First-principles data

- Bi2GeO8Te (C2): DFT-r2SCAN unit-cell volume (Z = 2) 312.2 Å³
- CaBi7Ti6O24 (P1): DFT-r2SCAN cell volume (Z = 1) 485.6 Å³, volume per atom 12.78 Å³
- BrCsH2Sn (Cm): DFT-r2SCAN unit-cell volume 300.0 Å³, number of atoms in the cell 10, volume per atom 30.00 Å³
- BrILi2 (I-42d): DFT (LDA) unit cell volume 432.2 Å³, number of formula units Z 4
- Al3CoMg2 (P63/mmc): r²SCAN+rVV10 volume of the conventional unit cell 190.3 Å³, number of formula units Z 2
- low-cristobalite aluminium orthophosphate: PET-OMAD-S (machine-learned potential) unit cell volume 369.4 Å³, number of atoms in the cell 24
- NaInBi (P1): DFT (LDA) volume of the conventional unit cell (6 atoms) 181.2 Å³, volume per atom 30.21 Å³
- Mo3O16SbSn3V (Pm): DFT-r2SCAN unit cell volume 413.8 Å³, number of atoms in the cell 24